Simulation summary

formula, symmetry, functional, mean imaginary part of the interband dielectric function from 800 to 2500 nm
Ca3PdSr, Pm-3m, r2SCAN, 26
Ge6LaRh4, I-42m, r2SCAN, 15
AlHo2Si2, Immm, r2SCAN, 18
AgAu3Pd2, Fddd, r2SCAN, 19
Ti5NbC5, C2/m, r2SCAN, 27
As4Ba2Cu3, Ibam, r2SCAN, 9.1
ScIrSn, P63/mmc, r2SCAN, 17
Ag4Au, C2/m, r2SCAN, 16
Ba2CaPd4Sb3, P-4m2, r2SCAN+rVV10, 21
GaGe2LaPd, I-4m2, r2SCAN, 44
BaAu6Al, R-3m, r2SCAN, 33
In2NOY6, Fm-3m, r2SCAN, 9.1
Ge2SiSr2, C2/m, r2SCAN, 21
CIrTi3, Imma, r2SCAN, 28
ScZr4Ru5, P4/mmm, r2SCAN, 24
FeNi2Au, Pmmm, r2SCAN, 35
Ge4La3Mg4, Immm, r2SCAN, 20
Ga9La3Pd2, Immm, r2SCAN, 42
CuIr4P3Y2, P-4m2, r2SCAN, 23
Ba2Ga2Mg, C2/m, r2SCAN, 25
Al5Ga, P-3m1, r2SCAN, 60
Cr8InTa3, P3m1, r2SCAN, 53
Ni3Rh, C2/m, r2SCAN, 55
Ru2ScTi, P4/mmm, r2SCAN, 11